{"formula": "matteuccite (NaHSO4·H2O)", "xc": "HSE06 hybrid DFT", "computed least direct gap [eV]": 7.40}